Simulation summary

Ba2ZnSbN (P21/m) by r2SCAN+SOC (remark: The undoped crystal's own electrons and holes change the coefficient by 10 μV/K or more up to 10¹⁸ per cm³ at 600 K and up to 10¹⁹ at 900 K, and the second set's often at heavier doping and lower temperature too. Those values hang on the gap, and on giving electrons and holes the same relaxation time. r2SCAN usually makes a gap too narrow. HSE06 gives these bands a gap of 0.96 eV) => relaxation-time-normalized electrical conductivity of the undoped crystal at 300 K 3e-05 ×10¹⁸ per Ω m s, relaxation-time-normalized electrical conductivity of the undoped crystal at 600 K 0.032 ×10¹⁸ per Ω m s, relaxation-time-normalized electrical conductivity of the undoped crystal at 900 K 0.40 ×10¹⁸ per Ω m s
PrAgPb (P63mc) by HSE06 => undoped electrical conductivity over relaxation time along the a axis at 300 K 71 ×10¹⁸ per Ω m s, undoped electrical conductivity over relaxation time along the a axis at 600 K 71 ×10¹⁸ per Ω m s, undoped electrical conductivity over relaxation time along the a axis at 900 K 72 ×10¹⁸ per Ω m s, undoped electrical conductivity over relaxation time along the c axis at 300 K 26 ×10¹⁸ per Ω m s, undoped electrical conductivity over relaxation time along the c axis at 600 K 28 ×10¹⁸ per Ω m s, undoped electrical conductivity over relaxation time along the c axis at 900 K 31 ×10¹⁸ per Ω m s
Bi8Te9 (R-3m) by HSE06+SOC => relaxation-time-normalized electrical conductivity of the undoped crystal at 300 K 8.9 ×10¹⁸ per Ω m s, relaxation-time-normalized electrical conductivity of the undoped crystal at 600 K 11 ×10¹⁸ per Ω m s, relaxation-time-normalized electrical conductivity of the undoped crystal at 900 K 14 ×10¹⁸ per Ω m s
SrIn2P2 (P63/mmc) by HSE06+SOC => relaxation-time-normalized electrical conductivity of the undoped crystal at 600 K 9.6e-05 ×10¹⁸ per Ω m s, relaxation-time-normalized electrical conductivity of the undoped crystal at 900 K 0.0060 ×10¹⁸ per Ω m s
HgCd2Te3 (Cc) by r2SCAN+SOC (remark: The undoped crystal's own electrons and holes change the coefficient by 10 μV/K or more up to 10¹⁸ per cm³ at 600 K and up to 10¹⁹ at 900 K, and the second set's often at heavier doping and lower temperature too. Those values, of which some even have their sign reversed, hang on the gap, and on giving electrons and holes the same relaxation time. r2SCAN usually makes a gap too narrow. HSE06 gives these bands a gap of 0.72 eV) => relaxation-time-normalized electrical conductivity of the undoped crystal at 300 K 0.00068 ×10¹⁸ per Ω m s, relaxation-time-normalized electrical conductivity of the undoped crystal at 600 K 0.072 ×10¹⁸ per Ω m s, relaxation-time-normalized electrical conductivity of the undoped crystal at 900 K 0.40 ×10¹⁸ per Ω m s
BaP3 (P21/c) by r2SCAN+SOC => intrinsic conductivity per unit relaxation time (σ/τ) along the best-conducting principal axis at T = 900 K 0.0010 ×10¹⁸ per Ω m s, second-largest principal value of intrinsic σ/τ at 900 K 0.00089 ×10¹⁸ per Ω m s, undoped electrical conductivity over relaxation time along the third principal axis at 900 K 0.00063 ×10¹⁸ per Ω m s
ZrTi2Pt4Sb4 (I-42m) by r2SCAN+SOC (remark: The undoped crystal's own electrons and holes change the coefficient by 10 μV/K or more up to 10¹⁹ per cm³ at 900 K, and the second set's often at heavier doping and lower temperature too. Those values hang on the gap, and on giving electrons and holes the same relaxation time. HSE06 gives these bands a gap of 1.40 eV) => relaxation-time-normalized electrical conductivity of the undoped crystal at 600 K 0.00095 ×10¹⁸ per Ω m s, relaxation-time-normalized electrical conductivity of the undoped crystal at 900 K 0.035 ×10¹⁸ per Ω m s
InTeBr (P21/c) by r2SCAN+SOC => relaxation-time-normalized electrical conductivity of the undoped crystal at 900 K 3.2e-05 ×10¹⁸ per Ω m s